Calculated properties

| crystal | space group | system | theory | remark | result |
|---|---|---|---|---|---|
| Sr3WO6 | R-3 | F on O's site, site 18f at 0.03 0.18 0.41 | r2SCAN with HSE06 band edges | further charges may be stable | no-phonon line energy for hole trapping by the defect in charge state 0 3.59 eV; relaxation energy E_rel (hole capture, initial charge 0) 1.07 eV; average phonon energy ⟨ħω⟩ for hole trapping at a defect of charge 0 75 meV; lower bound on the electron–phonon coupling strength (Huang–Rhys S) for hole capture at defect charge 0 14.4; classical activation energy for non-radiative capture of a hole by the defect with charge 0 1.48 eV; Eem (radiative h⁺ capture, initial charge 0) 2.52 eV |
| B-Nb2O5 | C2/c | Sn_Nb defect | r2SCAN with HSE06 band edges | - | E_ZPL (electron capture, initial charge 0) 3.06 eV; Franck–Condon shift for electron capture at charge 0 1.29 eV; mean phonon energy Eph for capture of an electron by the 0 charge state 50 meV; Huang–Rhys factor S (lower bound, electron capture, q = 0) 25.5; classical electron capture barrier ΔEb (initial charge 0) 0.62 eV; PL peak position for radiative electron capture by the 0 charge state 1.78 eV |
| ordered AgGaTe0.5S1.5 | C2 | Tm at the Ag position | r2SCAN with HSE06 band edges | further charges may be stable | no-phonon line energy for hole trapping by the defect in charge state 0 1.24 eV; relaxation energy E_rel (hole capture, initial charge 0) 0.59 eV; average phonon energy ⟨ħω⟩ for hole trapping at a defect of charge 0 21 meV; lower bound on the electron–phonon coupling strength (Huang–Rhys S) for hole capture at defect charge 0 28.0; classical activation energy for non-radiative capture of a hole by the defect with charge 0 0.18 eV; Eem (radiative h⁺ capture, initial charge 0) 0.65 eV |
| orthorhombic CsNbB2O6 | Pmn2_1 | Si_B defect | r2SCAN with HSE06 band edges | - | no-phonon line energy for hole trapping by the defect in charge state 0 4.13 eV; relaxation energy E_rel (hole capture, initial charge 0) 0.97 eV; average phonon energy ⟨ħω⟩ for hole trapping at a defect of charge 0 102 meV; classical activation energy for non-radiative capture of a hole by the defect with charge 0 2.56 eV; Eem (radiative h⁺ capture, initial charge 0) 3.16 eV; free-to-bound emission linewidth at 300 K (hole capture in charge state 0) 0.76 eV |